DFT results

SnSi4C2Ge3 (space group Cm) | SevenNet-l3i5 (machine-learned potential) | volume of the unit cell: 352.8 Å³ | number of formula units Z: 2
Tb2Co12P7 (space group P-6) | PBE | volume of the unit cell (Z = 1): 252.4 Å³
nickel hydrazinium sulfate (space group P-1) | r2SCAN+rVV10 | volume of the unit cell: 206.5 Å³ | number of formula units Z: 1
tantalum disilicide (space group P4/nmm) | r2SCAN+SOC | volume of the unit cell (6 atoms): 92.04 Å³
W5Si3-type Cr5Si3 | r²SCAN | volume of the unit cell (32 atoms): 390.1 Å³ | volume per atom: 12.19 Å³
Ca2PtTiSi2O10 (space group Pc) | r²SCAN | volume of the unit cell: 371.5 Å³ | number of atoms in the cell: 32
TaRh5Al4 (space group P4/mmm) | r²SCAN | volume of the unit cell: 136.6 Å³ | number of atoms in the cell: 10
Cs5Y4O8 (cesium yttrium oxide) (space group R-3m) | r2SCAN+rVV10 | volume of the unit cell (hexagonal axes): 1431 Å³ | number of atoms in the cell: 51
Zr2AgGa3 intermetallic (space group R-3m) | PBEsol | volume of the unit cell (hexagonal axes, 18 atoms): 307.7 Å³ | volume per atom: 17.09 Å³
Cs2Cu2CrTe4 (space group C2/m) | PET-OMat-S (machine-learned potential) | volume of the unit cell (18 atoms): 553.7 Å³ | volume per atom: 30.76 Å³
Hg2As3P (space group Cm) | r²SCAN | volume of the unit cell: 295.7 Å³ | number of atoms in the cell: 12
InBNAs (space group P-6m2) | vdW-DF-cx | volume of the unit cell (4 atoms): 72.14 Å³